{"compound": "trigonal F6HfLiRb", "space_group": "P312", "method": "SCAN+rVV10", "volume of the conventional unit cell [Å³]": 147.0, "number of formula units Z": 1}
{"compound": "beryl-type Be3O18Sc2Si6", "method": "GGA-PBEsol", "conventional cell volume [Å³]": 729.6, "number of formula units Z": 2}
{"compound": "AgAsF6", "space_group": "R-3", "method": "r²SCAN", "unit cell volume (hexagonal axes) [Å³]": 336.0, "number of formula units Z": 3, "volume per atom [Å³]": 14.00}
{"compound": "beta-I2Pt", "method": "r²SCAN+rVV10", "unit cell volume (Z = 4) [Å³]": 388.3}
{"compound": "rhombohedral BiGa3InP3", "space_group": "R3m", "method": "HSE", "volume of the unit cell (hexagonal axes, 24 atoms) [Å³]": 584.8}
{"compound": "NaSiO(OH)3", "space_group": "P63", "method": "r²SCAN+rVV10", "unit cell volume (18 atoms) [Å³]": 171.2, "volume per atom [Å³]": 9.510}
{"compound": "rhombohedral Mg2P2Se6", "space_group": "R-3", "method": "r²SCAN+rVV10", "unit cell volume (hexagonal axes, 30 atoms) [Å³]": 716.4}
{"compound": "monoclinic As2BeCdP2Sr4", "space_group": "Pm", "method": "r²SCAN", "volume of the unit cell [Å³]": 280.5, "number of atoms in the cell": 10}